We ran r²SCAN+U+rVV10 on CuNi2(SeO3)2Cl2 (space group C2/m, no. 12) and found that its electron density of states mass is 13 m_e, its effective density of conduction states at 300 K is 1.2e+21 per cm³, its distance to the next conduction band of its spin is 1.39 eV, its hole mass is 2.3 m_e, its hole density of states mass is 4.1 m_e and its effective density of valence states at 300 K is 2.1e+20 per cm³. When Tl3Cu2O4 (space group C2/c) is calculated with r2SCAN, the electron density of states mass is 2.1 m_e, the effective density of conduction states at 300 K is 7.4e+19 per cm³, the distance to the next conduction band of its spin is 0.10 eV, the hole mass is 2.4 m_e, the hole density of states mass is 3.4 m_e and the effective density of valence states at 300 K is 1.5e+20 per cm³.